DFT results

| Compound | Space group | System | Theory | Remark | Result |
|---|---|---|---|---|---|
| Mo8 Nb1 Ta1 | P4/m, tetragonal | +1% biaxial strain in the (100) plane | PBEsol | - | electronic density of states near the Fermi level (within about 0.2 eV) 0.510 states/eV per atom; strain energy per atom 3.857 meV atom⁻¹; ⟨σ∥⟩ (tension positive) 4.131 GPa |
| Ca2Ir5InB2 | P4/mbm | - | r²SCAN | - | magnitude of e²qQ/h at the In site 160 MHz; highest nuclear quadrupole resonance frequency of indium 26.7 MHz; magnitude of e²qQ/h at the B site 0.271 MHz; highest nuclear quadrupole resonance frequency of boron 0.155 MHz |
| Ca1 In1 Rh4 | F-43m, cubic | - | r²SCAN | - | main component Vzz of the EFG tensor at Ca 0.00 ×10²¹ V/m²; main component Vzz of the EFG tensor at Rh 0.26 ×10²¹ V/m²; asymmetry parameter of the electric field gradient at Rh 0.00; main component Vzz of the EFG tensor at In 0.00 ×10²¹ V/m² |
| Ag1 Ca1 Cu2 F8 | I-4, tetragonal | - | r²SCAN+U | - | energy above the convex hull 109 meV atom⁻¹; crystal density 4.62 g/cm^3 |
| Bi1 Co1 Cu1 Sn1 | P3m1, trigonal | Vac_Bi^{×} defect, 36-atom cell | HSE06 | - | electronic density of states near the Fermi level (within about 0.4 eV) 0.450 states/eV per atom |
| Al5 Cu4 Ni1 (101) | P4/mmm, tetragonal | 5.8 Å film | mBEEF | doubtful | electronic density of states near the Fermi level (within about 0.2 eV) 0.388 states/eV per atom |
| LaVF5 | C2/c | - | r²SCAN+U | - | magnitude of e²qQ/h at the V site 3.78 MHz; highest nuclear quadrupole resonance frequency of vanadium 0.791 MHz |
| F3 Y1 | P-3c1, trigonal | Zr_Y defect | r²SCAN with HSE06 band edges | - | zero-phonon line for hole capture in charge state 0 7.18 eV; relaxation energy for hole capture in charge state 0 1.91 eV; mean energy of the phonons coupled to hole capture by a centre of charge 0 43 meV; lower limit on the Huang–Rhys factor for hole capture by a center of charge 0 43.9; classical nonradiative hole-trapping barrier (defect charge 0 before capture) 3.64 eV; emission maximum assuming radiative hole capture by a center of charge 0 5.27 eV |
| Ag1 Br6 Ce1 Rb1 | P-31c, trigonal | - | r²SCAN+rVV10 | - | mean Bader basin volume V_Bader of Rb 29.4 Å3; mean Bader basin volume V_Bader of Ag 19.7 Å3; mean Bader basin volume V_Bader of Ce 18.9 Å3; mean Bader basin volume V_Bader of Br 41.1 Å3 |
| La5 Ni1 Zn4 | P4/mmm, tetragonal | - | r²SCAN | - | unscreened plasma frequency 4.00 eV; rms electron group velocity at EF 4.38 ×10⁵ m/s; bulk resistivity × electron mean free path 14.9 ×10⁻¹⁶ Ω m²; lowest plasma frequency ωp 3.51 eV; maximum Drude plasma frequency 4.23 eV; resistivity scaling figure of merit ρλ for the best axis 13.1 ×10⁻¹⁶ Ω m² |
| tungstenite (WS2) | P6_3/mmc, hexagonal | - | r²SCAN+rVV10 | - | percentage lattice strain Δa/a at 1% volume dilatation 0.11; % change in c per 1% change in cell volume 0.79 |
| Co5 Ir1 Ti2 | Amm2, orthorhombic | - | r²SCAN | - | E_f -0.17 eV atom⁻¹ |
| N6 Zr5 | C2/m, monoclinic | - | r²SCAN | - | width of the hyperbolic frequency range 0.00 eV; ⟨ε2^inter⟩ (800–2500 nm) 7.3 |
| Zr5Mn7 | P-1 | - | r²SCAN | - | E_f -0.10 eV atom⁻¹ |
| C8H3NOS2 | P21/c | - | r²SCAN+rVV10 | - | energy above the convex hull 289 meV atom⁻¹; crystal binding energy relative to isolated atoms 5.48 eV atom⁻¹; crystal density 1.70 g/cm^3 |
| Na2Fe3O6 | P-1 | (001) surface | r²SCAN+U+rVV10 | - | γ_surf 0.80 J m⁻² |
| Nb1 Ta6 W3 | P2_1/m, monoclinic | - | r²SCAN | - | 5d orbital population per Ta atom (occupied states) 4.0; occupied Ta 5d band center relative to the Fermi level -1.95 eV; 4d orbital population per Nb atom (occupied states) 4.3; occupied Nb 4d band center relative to the Fermi level -1.73 eV; 5d orbital population per W atom (occupied states) 5.0; occupied W 5d band center relative to the Fermi level -2.02 eV |
| Cs1 Ga1 H2 | Pnma, orthorhombic | - | r²SCAN shifted to the HSE06 gap | - | refractive index along the a axis at 589 nm 2.08; refractive index at 589 nm for light polarized along b 4.52; refractive index nc at 589 nm 2.06 |
| Hf4FeCo2 | R-3m | - | r²SCAN | - | computed VBM–CBM gap 0.00 eV |
| Co1 Si2 Sm1 | Cmcm, orthorhombic | - | r²SCAN | - | unscreened intraband plasma energy 4.52 eV; minimum unscreened plasma energy over polarizations 2.71 eV; energy of the lowest plasmon mode 16.71 eV; solar absorptance of an opaque sample 47 %; light transmittance τv of a 10 nm layer 36 %; width of the hyperbolic frequency range 0.00 eV |
| ScAu2Al | P63/mmc | - | r²SCAN | - | reflectance dip wavelength 620 nm; reflectance at the dip 42 % |
| Br6 In1 Na1 Tl2 | R-3, rhombohedral | - | r²SCAN+rVV10 | - | 6s orbital population per Tl atom (occupied states) 2.0; occupied Tl 6s band center relative to the valence band maximum -3.20 eV; 6p orbital population per Tl atom (occupied states) 0.7; 5s orbital population per In atom (occupied states) 0.9; occupied In 5s band center relative to the valence band maximum -5.89 eV; 5p orbital population per In atom (occupied states) 1.5 |
| C12H12O3S | P-1, triclinic | - | r²SCAN+rVV10 | - | main component Vzz of the EFG tensor at S -26.9 ×10²¹ V/m²; asymmetry parameter of the electric field gradient at S 0.63; magnitude of e²qQ/h at the S site 45.1 MHz; highest nuclear quadrupole resonance frequency of sulfur 24.0 MHz |
| Nb1 P2 S8 | Cmce, orthorhombic | at 300 K | r²SCAN+rVV10 | - | median heat-carrier speed in the most thermally conductive direction 2.7 km/s; median lifetime of heat-carrying phonons along the direction of highest thermal conductivity 9.8 ps |
| In3Sb2As | I4/mmm | +1.6% uniaxial strain along [110], other dimensions held | HSE06 | - | computed VBM–CBM gap 0.00 eV |
| Al2 Ir1 Ru2 Ti1 | Cmmm, orthorhombic | - | LAK | doubtful: it includes the strain energy of another functional's geometry | E_f -0.98 eV atom⁻¹ |
| Mg1 Pd4 Te1 | Amm2, orthorhombic | - | r²SCAN | - | ⟨ε2^inter⟩ (800–2500 nm) 27 |
| a-O-Hf-Si (16.7 at.% Hf and 16.7 at.% Si, balance O) | - | W_Hf defect | HSE06 | this method failed its lab check; a learned potential made the glass | site-to-site standard deviation of the ε(+2/+1) transition level relative to the valence band maximum 0.27 eV; site-to-site standard deviation of the ε(+1/0) transition level relative to the valence band maximum 0.17 eV; site-to-site standard deviation of the ε(0/-1) transition level relative to the valence band maximum 0.19 eV |
| As2 La1 Li3 | P-3m1, trigonal | - | r²SCAN | - | lattice vibrational free energy at 50 K 41 meV atom⁻¹; lattice vibrational free energy at 100 K 38 meV atom⁻¹; lattice vibrational free energy at 200 K 22 meV atom⁻¹; lattice vibrational free energy at 298 K -3 meV atom⁻¹; lattice vibrational free energy at 600 K -122 meV atom⁻¹; lattice vibrational free energy at 1000 K -337 meV atom⁻¹ |
| Nb3Mo2Mn | Cmmm | - | r²SCAN | - | unscreened plasma frequency 3.56 eV; rms electron group velocity at EF 3.54 ×10⁵ m/s; bulk resistivity × electron mean free path 15.5 ×10⁻¹⁶ Ω m²; lowest plasma frequency ωp 2.82 eV; maximum Drude plasma frequency 4.14 eV; resistivity scaling figure of merit ρλ for the best axis 11.8 ×10⁻¹⁶ Ω m² |
| hexagonal TaB2 | - | - | r²SCAN | - | combined compliance S11 + S12 (0 K) 1.77 1/TPa; compliance coefficient S13 (0 K) -0.80 1/TPa; compliance coefficient S33 (0 K) 2.93 1/TPa |
| NbRuCo2 | P4/mmm | +1.5% shear strain between [001] and [110] | PBEsol | - | lowest optical phonon frequency at Γ (imaginary shown as negative) 162.2 cm-1 |